With r²SCAN, we obtain for BaRuAgP in P4/nmm, #129 a Ba 5d partial density of states at the Fermi level per eV per Ba atom of 0.59, a Ru 4d partial density of states at the Fermi level per eV per Ru atom of 0.43, an Ag 4d partial density of states at the Fermi level per eV per Ag atom of 0.025 and a P 3p partial density of states at the Fermi level per eV per P atom of 0.18.